Calculated properties

| Formula | Symmetry | Functional | Result |
|---|---|---|---|
| Mg1 Na4 Se6 Si2 | C2, #5 | r²SCAN | volume of the conventional unit cell 610.2 Å³; number of atoms in the cell 26 |
| Cl3 Cs1 Ni1 | P6_3/mmc, #194 | r2SCAN+rVV10 | conventional cell volume (10 atoms) 257.2 Å³ |